Task: estimate the DFT-r2SCAN result for Al7 Au2 Ba3 [No. 166].
Answer: unscreened intraband plasma energy 4.35 eV, lowest of the three principal unscreened plasma energies 4.25 eV, first (lowest) plasmon energy 11.15 eV, plasmonic FOM (−Re ε/Im ε) at 633 nm 0.32, solar absorptance α_s (opaque) 36 % and fraction of daylight transmitted by a 10-nm-thick film 24 %

Task: estimate the DFT-r2SCAN result for Sc3Ru2Ag [P4/mmm].
Answer: unscreened intraband plasma energy 4.58 eV, lowest of the three principal unscreened plasma energies 3.62 eV, first (lowest) plasmon energy 11.46 eV, plasmonic FOM (−Re ε/Im ε) at 633 nm 0.04, solar absorptance α_s (opaque) 42 % and fraction of daylight transmitted by a 10-nm-thick film 34 %

Task: estimate the DFT-r2SCAN result for Ag1 Ba2 Pt4 Sb3 [No. 115].
Answer: unscreened intraband plasma energy 4.05 eV, lowest of the three principal unscreened plasma energies 3.15 eV, first (lowest) plasmon energy 11.94 eV, solar absorptance α_s (opaque) 48 %, fraction of daylight transmitted by a 10-nm-thick film 31 % and hyperbolic window width 0.00 eV

Task: estimate the DFT-r2SCAN result for ZrTa2Nb [P4/mmm].
Answer: unscreened intraband plasma energy 6.54 eV, lowest of the three principal unscreened plasma energies 5.59 eV, first (lowest) plasmon energy 13.03 eV, plasmonic FOM (−Re ε/Im ε) at 633 nm 0.57, solar absorptance α_s (opaque) 34 % and fraction of daylight transmitted by a 10-nm-thick film 31 %

Task: estimate the DFT-r2SCAN result for LaRuRh2B [P4/mmm].
Answer: unscreened intraband plasma energy 4.52 eV, lowest of the three principal unscreened plasma energies 4.28 eV, first (lowest) plasmon energy 13.51 eV, solar absorptance α_s (opaque) 47 %, fraction of daylight transmitted by a 10-nm-thick film 21 % and hyperbolic window width 0.00 eV

Task: estimate the DFT-r2SCAN result for F6 Fr2 Rb1 Zn1 [No. 225].
Answer: unscreened intraband plasma energy 1.06 eV, first (lowest) plasmon energy 0.72 eV, spectral width of the transmission window above the plasmon 0.40 eV, solar absorptance α_s (opaque) 91 %, fraction of daylight transmitted by a 10-nm-thick film 91 % and avg. Im ε_inter for λ from 800 to 2500 nm 0.46

Q: What does DFT-r2SCAN give for ordered NiGe₀.₇₅Si₀.₂₅ [No. 6]?
A: The unscreened intraband plasma energy is 5.19 eV, the lowest of the three principal unscreened plasma energies is 4.69 eV, the first (lowest) plasmon energy is 19.42 eV, the solar absorptance α_s (opaque) is 44 %, the fraction of daylight transmitted by a 10-nm-thick film is 21 % and the hyperbolic window width is 0.00 eV.

Task: estimate the DFT-r2SCAN result for Cu3 Zn4 [No. 176].
Answer: unscreened intraband plasma energy 8.38 eV, lowest of the three principal unscreened plasma energies 7.87 eV, first (lowest) plasmon energy 12.04 eV, plasmonic FOM (−Re ε/Im ε) at 633 nm 3.0, solar absorptance α_s (opaque) 20 % and fraction of daylight transmitted by a 10-nm-thick film 51 %

Task: estimate the DFT-r2SCAN result for Au1 Nb1 Pd1 [No. 107].
Answer: unscreened intraband plasma energy 6.00 eV, lowest of the three principal unscreened plasma energies 5.24 eV, first (lowest) plasmon energy 11.34 eV, plasmonic FOM (−Re ε/Im ε) at 633 nm 0.62, solar absorptance α_s (opaque) 32 % and fraction of daylight transmitted by a 10-nm-thick film 27 %

Task: estimate the DFT-r2SCAN result for In1 Mg2 Rh2 [No. 71].
Answer: unscreened intraband plasma energy 4.49 eV, lowest of the three principal unscreened plasma energies 3.82 eV, first (lowest) plasmon energy 13.87 eV, plasmonic FOM (−Re ε/Im ε) at 633 nm 0.22, solar absorptance α_s (opaque) 42 % and fraction of daylight transmitted by a 10-nm-thick film 30 %

Task: estimate the DFT-r2SCAN result for Pd1 Pt9 Sc2 [No. 123].
Answer: unscreened intraband plasma energy 4.40 eV, lowest of the three principal unscreened plasma energies 3.42 eV, solar absorptance α_s (opaque) 34 %, fraction of daylight transmitted by a 10-nm-thick film 15 %, hyperbolic window width 0.00 eV and avg. Im ε_inter for λ from 800 to 2500 nm 51

Q: What does r²SCAN+rVV10 give for RbMnSe2 [I-4m2]?
A: The unscreened intraband plasma energy is 2.33 eV, the lowest of the three principal unscreened plasma energies is 1.30 eV, the first (lowest) plasmon energy is 1.54 eV, the spectral width of the transmission window above the plasmon is 1.10 eV, the solar absorptance α_s (opaque) is 71 % and the fraction of daylight transmitted by a 10-nm-thick film is 94 %.

Q: What does DFT-r2SCAN give for Au7 In3 [No. 165]?
A: The unscreened intraband plasma energy is 4.72 eV, the lowest of the three principal unscreened plasma energies is 4.18 eV, the plasmonic FOM (−Re ε/Im ε) at 633 nm is 0.74, the solar absorptance α_s (opaque) is 26 %, the fraction of daylight transmitted by a 10-nm-thick film is 19 % and the hyperbolic window width is 0.00 eV.

Task: estimate the DFT-r2SCAN result for Ag2 Ba1 Ga1 Sn1 [No. 129].
Answer: unscreened intraband plasma energy 4.43 eV, lowest of the three principal unscreened plasma energies 1.62 eV, first (lowest) plasmon energy 10.40 eV, plasmonic FOM (−Re ε/Im ε) at 633 nm 0.66, solar absorptance α_s (opaque) 36 % and fraction of daylight transmitted by a 10-nm-thick film 32 %

Task: estimate the r²SCAN+rVV10 result for Ge2 N1 O1 Sr6 [No. 225].
Answer: unscreened intraband plasma energy 2.31 eV, first (lowest) plasmon energy 5.69 eV, solar absorptance α_s (opaque) 72 %, fraction of daylight transmitted by a 10-nm-thick film 60 % and avg. Im ε_inter for λ from 800 to 2500 nm 3.4

Task: estimate the DFT-r2SCAN result for La2TcPt3Si4 [P-4m2].
Answer: unscreened intraband plasma energy 3.39 eV, lowest of the three principal unscreened plasma energies 1.84 eV, first (lowest) plasmon energy 16.25 eV, solar absorptance α_s (opaque) 47 %, fraction of daylight transmitted by a 10-nm-thick film 26 % and hyperbolic window width 0.00 eV